According to r²SCAN, TiPdIn2 (space group Cmcm, #63) has a shortest Ti–Pd bond length of 2.64 Å and a shortest Pd–In bond length of 2.69 Å.
At the r²SCAN+rVV10 level, CaThBr6 (space group Pmma, #51) shows a B/G ratio of 2.18, a v_l of 2.82 km/s, a transverse sound velocity of 1.50 km/s, a Debye sound velocity v_D of 1.68 km/s, a Debye characteristic temperature of 163 K and a minimum phonon thermal conductivity of 0.34 W/mK.
At the r²SCAN+U level, Ba2CeMnO5 (space group Imma, #74) (remark: not an altermagnet) shows a spin polarisation of the current along its most favourable direction of 0.00 %, a maximal altermagnetic spin-splitting energy of 0.00 eV and a mean altermagnetic band splitting of 0.000 eV.
At the r²SCAN+rVV10 level, K2BaNpS4 (space group P2/m) shows a magnetic moment at the Np site of 2.95 μB.
At the r²SCAN+rVV10 level, chalcopyrite InGaSb2 (absolute temperature 300 K) shows a κ_L along a of 14 W/mK, a b-direction phonon thermal conductivity k_ph of 14 W/mK and a κ_ph ∥ c of 13 W/mK. In the lab, Ga0.5In0.5Sb (alloy, F-43m) shows a thermal conductivity of 0.053 W/(cm K) (polycrystal, 300 K).
At the r²SCAN+rVV10 shifted to the HSE06 gap level, Ca8AuAs5 (space group I-4, #82) shows a computed absorption threshold measured from the band-gap energy of 0.21 eV, a direct absorption edge (α = 10 μm⁻¹) of 1.73 eV, a linear absorption coefficient (direct transitions, 589 nm) of 20 per μm and a η_max of an ideal 0.5 μm thick solar cell (direct transitions only) of 24.9 %.
At the HSE level, Zn2FeSbO6 (space group P2_1/m, #11) shows a maximum absolute local magnetic moment on Fe (atomic-sphere integration) of 4.06 μB.
At the r²SCAN+rVV10 level, TbGaO3 (space group Pnma, #62) (spin-paired calculation) shows a calculated density of 8.36 g cm⁻³.
At the r²SCAN level, TiTaWMo (space group F-43m, #216) shows a density of states at the Fermi level with spin-orbit coupling of 1.18 per eV per atom.
According to r²SCAN, Au2SnSb (space group R-3m, #166) has a min. optical phonon freq. at Γ (imag. as negative) of 81.49 cm⁻¹.
According to r²SCAN+rVV10, La6P2Te3S (space group C2/m) has an interband imaginary permittivity ε″ at 0.5 eV of 41, an interband imaginary permittivity ε″ at 0.75 eV of 12, an interband imaginary permittivity ε″ at 1 eV of 17, an interband imaginary permittivity ε″ at 1.25 eV of 6.6, an interband imaginary permittivity ε″ at 1.5 eV of 3.1 and an interband imaginary permittivity ε″ at 2 eV of 1.8.
At the r²SCAN level, SrRhGa3 (space group I4mm, #107) shows a reflectance at 450 nm of 54 %, a reflectance at 550 nm of 68 %, a reflectance at 633 nm of 74 % and a reflectance at 650 nm of 75 %.